* TbBS$_3$ (#33): DFT (r2SCAN) position of the strongest Raman peak 423 cm⁻¹, strongest Raman peak area as % of total spectral area 15, scattering efficiency of the strongest Raman line 220 ×10⁻⁹ per cm per sr, Raman scattering efficiency integrated over the whole spectrum 1500 ×10⁻⁹ per cm per sr, mean ε$_∞$ 6.24
* Ba$_3$SrSn$_2$ (#72), at 300 K: DFT (r2SCAN) percentage ratio of third-order to harmonic forces under classical thermal sampling 20, percentage contribution of four-phonon processes to the scattering of heat-carrying phonons 18, percentage of lattice thermal conductivity from wave-like tunnelling 17